BiSbScFeO6 [R3]
functional: SevenNet-0 (machine-learned potential)
θD from elastic constants: 302.8 K